Q: What does HSE06 give for KLi2AsS4 (I-42m)?
A: The unit cell volume is 361.5 Å³ and the number of atoms in the cell is 16.

Q: What does PBEsol give for C54 TiSi2 (Fddd)?
A: The unit cell volume is 331.1 Å³, the number of formula units Z is 8 and the volume per atom is 13.80 Å³.

Task: estimate the PBEsol result for FeSbS (P2_1/c, #14).
Answer: cell volume V (12 atoms) 191.8 Å³

Q: What does r2SCAN+rVV10 give for Hg2BOF3 (Pnma, #62)?
A: The conventional cell volume (Z = 4) is 430.9 Å³.

Q: What does r2SCAN give for SrPdSb (Pnma, #62)?
A: The conventional cell volume (12 atoms) is 299.9 Å³.

Q: What does r2SCAN+U+rVV10 give for KVMoF6 (P4mm, #99)?
A: The unit-cell volume (Z = 1) is 140.6 Å³.

Q: What does r2SCAN give for Cs2SrF4 (I4/mmm)?
A: The unit cell volume is 334.9 Å³ and the number of atoms in the cell is 14.

Task: estimate the r2SCAN+rVV10 result for CsTlAgTe2 (C2/m, #12).
Answer: cell volume (20 atoms) 790.8 Å³

Q: What does r2SCAN+U give for Ag3BiNiO6 (C2, #5)?
A: The unit-cell volume is 300.7 Å³ and the number of formula units Z is 2.

Q: What does r2SCAN give for Si2GeSn (P-4m2, #115)?
A: The unit-cell volume is 96.62 Å³, the number of formula units Z is 1 and the volume per atom is 24.15 Å³.

Task: estimate the PET-OMat-S (machine-learned potential) result for Ba8Zn4N4SbAs2P (Cm, #8).
Answer: conventional cell volume (40 atoms) 1096 Å³

Task: estimate the r2SCAN+rVV10 result for Mg2Cd2ZnSe5 (Imm2, #44).
Answer: cell volume V (20 atoms) 523.3 Å³

Q: What does PBEsol give for Ta3Nb3Co4Cu2 (I4/mmm, #139)?
A: The conventional cell volume is 334.5 Å³, the number of formula units Z is 2 and the volume per atom is 13.94 Å³.

Q: What does AM05 give for Li7Pb2 (Cmmm, #65)?
A: The cell volume V (Z = 4) is 671.4 Å³.

Task: estimate the MACE-MPA-0 (a learned potential that was trained on PBE), at its own relaxed structure and not DFT's result for Ni2Si (Pnma).
Answer: unit cell volume 131.4 Å³, number of atoms in the cell 12 and volume per atom 10.95 Å³

Task: estimate the optB86b-vdW result for Ge3Te4 (R-3m, #166).
Answer: cell volume V (hexagonal axes) 575.4 Å³ and number of atoms in the cell 21